First-principles data

[r²SCAN+rVV10 with HSE06 band edges] cubic Nb3Te(110)/orthorhombic CaTiO3(100) interface (remark: this method failed a lab check: a barrier's change between two metals on one substrate): electron barrier = 0.188 eV, hole barrier = 3.74 eV